Compound, Space group, Functional, Result
GaAlN2, P3m1, PET-MAD-S 1.6 (machine-learned potential), conventional cell volume 43.60 Å³; number of atoms in the cell 4
zinc-blende gallium bismuthide, -, LDA, conventional cell volume 244.4 Å³; number of atoms in the cell 8; volume per atom 30.55 Å³
CdSb2, Pna21, r²SCAN, conventional cell volume 432.1 Å³; number of atoms in the cell 12
Hg3BeSe2Te2, Cmm2, PET-OMat-S (machine-learned potential), conventional cell volume (16 atoms) 476.7 Å³